First-principles data

Calculations on monoclinic HfSnO₄ in No. 13 (ion: Cu, by: interstitial, directions: 1) with r2SCAN (on a learned potential's structures, which DFT didn't relax again where its forces were small, with any size correction from that potential's own relaxations) yield a migration energy Em of Cu_i along the easiest route of 0.299 eV.